* RbBa2Mn2F11 (I4/mmm): r2SCAN+U volume 16.9 Å3/atom
* LaYPd₅Ga₂ (P4/mmm): r2SCAN volume 18.5 Å3/atom